{"compound": "BaCuAl2", "space_group": "R3m", "method": "r²SCAN", "optical dielectric constant (real part, 633 nm)": 1.3, "imaginary part of the dielectric function at 633 nm": 14}
{"compound": "PtSc3Si3", "space_group": "Pnma", "system": "single bismuth impurity atom", "method": "r²SCAN", "remark": "it replaces Si", "E_sol at the solubility limit [eV]": 1.42, "volume change of the host lattice [Å³ per solute atom]": 13.9}
{"compound": "IrRu3", "space_group": "Immm", "method": "PBEsol", "formation energy [eV/atom]": 0.50}
{"compound": "AlZnCuY", "space_group": "R3m", "method": "HSE06", "formation energy [eV/atom]": -0.35}
{"compound": "NiVB2O6", "space_group": "P-1", "method": "r2SCAN+U", "electron effective mass mn* (density of states) [mₑ]": 21, "300 K effective density of conduction-band states NC [cm^-3]": 2.4e+21, "energy difference from the first conduction band to the next with the same spin [eV]": 0.13, "mh* [mₑ]": 11, "DOS effective mass m*_DOS (holes) [mₑ]": 12, "effective density of states in the valence band at 300 K [cm^-3]": 1.1e+21}
{"compound": "GaBNAs", "space_group": "P-6m2", "method": "r²SCAN", "remark": "doubtful: it includes the strain energy of another functional's geometry", "formation energy [eV/atom]": 0.11}
{"compound": "RuMoWV", "space_group": "F-43m", "method": "r²SCAN", "g(EF) [per eV per atom]": 0.81}
{"compound": "Cu2Pd8V", "space_group": "C2/m", "method": "r²SCAN", "shortest Pd–Cu bond length [Å]": 2.64, "shortest V–Pd bond length [Å]": 2.67, "NN Pd–Pd separation [Å]": 2.69}